First-principles data

1. Ge2Si (space group No. 156): LDA unit-cell volume (12 atoms) 251.8 Å³, volume per atom 20.99 Å³
2. TiPdSi (space group No. 216): PBEsol unit-cell volume 196.2 Å³, number of atoms in the cell 12
3. Ni4Al3Si (space group No. 146): r²SCAN unit-cell volume (hexagonal axes, Z = 3) 280.8 Å³, volume per atom 11.70 Å³
4. BaAuAl3 (space group I4mm): PBE unit-cell volume (Z = 2) 232.0 Å³
5. GeSi7 (space group No. 215): r2SCAN+rVV10 unit-cell volume (8 atoms) 162.6 Å³
6. Ni2RhB (space group Cmcm): r²SCAN unit-cell volume 160.8 Å³, number of atoms in the cell 16
7. LaAuZnSb2 (space group P3m1): rVV10 unit-cell volume (Z = 1) 143.4 Å³, volume per atom 28.68 Å³
8. Ti3Pd4 (space group No. 139): vdW-DF-cx unit-cell volume 213.0 Å³, number of atoms in the cell 14, volume per atom 15.22 Å³
9. MoMn (space group No. 221): PBE unit-cell volume (Z = 1) 26.94 Å³, volume per atom 13.47 Å³
10. WReS2Te2 (space group No. 187): PBE+D3(BJ) unit-cell volume (6 atoms) 119.0 Å³
11. 1T-VS2 (space group No. 164): rev-vdW-DF2 unit-cell volume 50.13 Å³, number of atoms in the cell 3
12. Ge9Si (space group No. 160): PBE unit-cell volume (hexagonal axes) 711.8 Å³, number of formula units Z 3
13. Li3Hg3InSb4 (space group No. 215): r2SCAN+rVV10 unit-cell volume 291.2 Å³, number of atoms in the cell 11
14. TiAgB (space group No. 63): r2SCAN+SOC unit-cell volume 151.1 Å³, number of atoms in the cell 12, volume per atom 12.59 Å³
15. BiGe4Te5 (space group No. 166): r²SCAN unit-cell volume (hexagonal axes) 832.5 Å³, number of formula units Z 3
16. Sn2AsI (space group No. 166): OFR2 unit-cell volume (hexagonal axes) 357.9 Å³, number of formula units Z 3